Calculated properties

We ran r²SCAN+rVV10 on monoclinic C6H18Si2Te (C2/c) and found that its shortest C–H distance is 1.09 Å, its shortest Si–C distance is 1.86 Å and its shortest Si–Te distance is 2.53 Å.